First-principles data

* monoclinic sodium lanthanum sulfide (NaLaS2) in P2/m: PBEsol, harmonic PBEsol first phonon gap edge ratio (upper/lower, 1 if gapless) 1, ZPE (PBEsol) 29.9 meV/atom, vibrational entropy at 298 K (PBEsol) 136.8 J/(mol K), harmonic Cv(298 K) from PBEsol 94.4 J/(mol K)
* rhombohedral ordered Cs0.8Rb0.2Br in R-3m: r²SCAN, harmonic band-edge frequency ratio f_upper/f_lower of the first phononic bandgap calculated with r2SCAN (1 if no gap exists) 1, r2SCAN ZPE 11.4 meV/atom, r²SCAN-calculated S_vib at 298 K 113.4 J/(mol K)
* orthorhombic OsPdAs4 in Fdd2: PET-MAD, harmonic (on a structure that the potential relaxed and DFT didn't) MLIP ratio of the top to the bottom of the first phonon gap (1 if gapless) 1.05, MLIP zero-point energy E_ZPE 34.7 meV/atom, harmonic lattice entropy at 298 K from ML force field phonons 180.6 J/(mol K), constant-volume heat capacity CV at 298 K (MLIP, harmonic approximation) 139.2 J/(mol K)
* Mg3B5H21 in Cc: a learned potential, harmonic, on a structure that the potential relaxed and DFT didn't MLIP zero-point energy E_ZPE 202.7 meV/atom, harmonic lattice entropy at 298 K from ML force field phonons 310 J/(mol K)
* cubic barium fluoride (BaF2), at 4 GPa: DFT-PBEsol frequency of the lowest Γ-point optical mode (negative values denote imaginary frequencies) 211.2 1/cm, αV/3 (300 K) 12.51 ppm/°C, Grüneisen parameter at 300 K 1.456, heat capacity at constant pressure (300 K) 69.81 J/(mol K), S(298.15 K) 89.37 J/(mol K); vs experimental value: BaF2 (CaF2 structure, Fm-3m) at ambient pressure: Grüneisen parameter = 1.57 (thermodynamic); BaF2 (Fm-3m) at ambient pressure: standard entropy = 96.4 J/(mol K) (298 K); BaF2 (fluorite, Fm-3m) at ambient pressure: heat capacity = 71.21 J/(mol K) (298 K)
* tetragonal Li5IrGe2 in P-4m2: PET-MAD, harmonic, at constant volume, on a structure that the potential relaxed and DFT didn't constant-volume heat capacity CV at 298 K (MLIP, harmonic approximation) 172.0 J/(mol K)
* antifluorite Li2Te in Fm-3m: DFT-PBEsol frequency of the lowest Γ-point optical mode (negative values denote imaginary frequencies) 260.7 1/cm, αV/3 (300 K) 23.71 ppm/°C, Grüneisen parameter at 300 K 1.174, heat capacity at constant pressure (300 K) 68.82 J/(mol K), S(298.15 K) 88.86 J/(mol K)
* Pt in Fm-3m, at 2.5 GPa: PET-OMAD-S (machine-learned potential) αV/3 (300 K) 9.153 ppm/°C, Grüneisen parameter at 300 K 2.837, heat capacity at constant pressure (300 K) 24.70 J/(mol K), S(298.15 K) 39.87 J/(mol K); vs experimental value: Pt (Fm-3m) at ambient pressure: linear thermal expansion coefficient = 9.1 10⁻⁶/K (298 K, annealed); Pt (fcc, Fm-3m) at ambient pressure: Grüneisen parameter = 2.54, heat capacity = 25.4 J/(mol K), standard entropy = 41.8 J/(mol K) (298 K)
* cubic Al3Cu in Pm-3m: DFT-PBEsol αV/3 (300 K) 21.09 ppm/°C, Grüneisen parameter at 300 K 2.432, heat capacity at constant pressure (300 K) 96.92 J/(mol K), S(298.15 K) 124.88 J/(mol K)
* rhombohedral LiLaTe2 in R-3m, temperature: 300: PET-MAD, anharmonic (SCPH), at 300 K, on a structure that the potential relaxed and DFT didn't V(300 K) from SCPH with an ML potential 32.37 A^3/atom, MLP-based SCPH phonon entropy Sph at 300 K 175.6 J/(mol K)
* cubic Li2RhIn in F-43m: DFT-PBEsol frequency of the lowest Γ-point optical mode (negative values denote imaginary frequencies) 165.3 1/cm, αV/3 (300 K) 14.42 ppm/°C, Grüneisen parameter at 300 K 1.399, heat capacity at constant pressure (300 K) 91.00 J/(mol K), S(298.15 K) 115.76 J/(mol K)
* hcp magnesium (Mg), at 2 GPa: PET-OMAD-S (machine-learned potential) frequency of the lowest Γ-point optical mode (negative values denote imaginary frequencies) 135.2 1/cm, αV/3 (300 K) 17.19 ppm/°C, basal-plane linear expansion coefficient α⊥ at 300 K 20.32 ppm/°C, linear thermal expansion coefficient parallel to the c axis at 300 K 10.93 ppm/°C, Grüneisen parameter at 300 K 1.237, heat capacity at constant pressure (300 K) 23.70 J/(mol K); vs experimental value: Mg (P63/mmc) at ambient pressure: linear thermal expansion coefficient = 26 10⁻⁶/K (293 to 373 K), linear thermal expansion coefficient = 27 10⁻⁶/K (along c, 293 K), Grüneisen parameter = 1.51 (expansion); Mg (hcp, P63/mmc) at ambient pressure: linear thermal expansion coefficient = 25 10⁻⁶/K (in the basal plane, 293 K), heat capacity = 24.62 J/(mol K) (293 K)